DFT results

Within r2SCAN meta-GGA, RhAgCu5Al [Pmm2] is found to have a unit-cell volume (8 atoms) of 102.6 Å³.
trigonal GaYN₂ [P3m1, #156] was studied in PET-OMAD-S (machine-learned potential), where its cell volume (Z = 1) equals 58.53 Å³.
monoclinic YLaSbSe [P2/m, #10] was studied in MS-PBEl, where its cell volume equals 235.3 Å³ and its number of atoms in the cell equals 8.
Within DFT (PBEsol), cubic Hg₂SrCa [Fm3̄m, #225] is found to have a unit cell volume of 452.5 Å³, a number of formula units Z of 4 and a volume per atom of 28.28 Å³.
monoclinic Cu₂GeS₃ was studied in DFT (PBE), where its unit cell volume equals 453.3 Å³, its number of formula units Z equals 4 and its volume per atom equals 18.89 Å³.
Cs2U2O7 [C2/m] was studied in DFT-LDA, where its cell volume V (Z = 2) equals 409.6 Å³ and its volume per atom equals 18.62 Å³.
Within MACE-MPA-0 (machine-learned potential), tetragonal TiCs₂Cl₄IBr [I4mm, #107] is found to have a unit cell volume of 663.6 Å³ and a number of formula units Z of 2.
Within BEEF-vdW, monoclinic Ag₄Pd₂Ti [C2/m, #12] is found to have a unit cell volume of 242.0 Å³ and a number of formula units Z of 2.